Simulation summary

| crystal | symmetry | system | theory | remark | result |
|---|---|---|---|---|---|
| chalcopyrite In0.5Ga0.5P | - | P-on-Ga antisite defect | hybrid DFT (HSE06) | further charges may be stable | charge-state transition level (+2/0) referenced to the VBM 1.16 eV; charge-state transition level (+2/0) under the CBM 0.81 eV |
| CuBiO2 | P21/m | substitutional Cl on the O site, at (0.8, 0.25, 0.92) on a 2e lattice site | r²SCAN+rVV10 with HSE06 band edges | - | charge-state transition level (+1/-1) referenced to the VBM 1.50 eV; charge-state transition level (+1/-1) under the CBM 0.33 eV |
| MgBaAsF | P4/nmm | H interstitial | hybrid DFT (HSE06) | - | charge-state transition level (+1/-1) referenced to the VBM 1.26 eV; charge-state transition level (+1/-1) under the CBM 0.94 eV |
| AlYF6 | Fm-3m | H interstitial | DD-RSH-CAM | - | charge-state transition level (+1/-1) referenced to the VBM 9.99 eV; charge-state transition level (+1/-1) under the CBM 4.48 eV |
| ZnAlON | Pmc21 | Al vacancy | hybrid DFT (HSE06) | - | charge-state transition level (-2/-3) referenced to the VBM 3.00 eV; charge-state transition level (-2/-3) under the CBM 0.44 eV |
| tetragonal YNbO4 | I41/a | O vacancy | r²SCAN with HSE06 band edges | further charges may be stable | charge-state transition level (+2/+1) referenced to the VBM 3.24 eV; charge-state transition level (+2/+1) under the CBM 2.22 eV; charge-state transition level (+1/0) referenced to the VBM 4.01 eV; charge-state transition level (+1/0) under the CBM 1.44 eV |
| ZrF4 | P21/c | interstitial H | r²SCAN with HSE06 band edges | - | charge-state transition level (+1/0) referenced to the VBM 6.39 eV; charge-state transition level (+1/0) under the CBM 1.46 eV; charge-state transition level (0/-1) referenced to the VBM 6.53 eV; charge-state transition level (0/-1) under the CBM 1.32 eV |
| ordered ZnSe0.75S0.25 | R3m | missing Zn atom, crystallographic site 3a located at 0, 0, 0.25 | hybrid DFT (HSE06) | - | charge-state transition level (-1/-2) referenced to the VBM 0.93 eV; charge-state transition level (-1/-2) under the CBM 1.54 eV |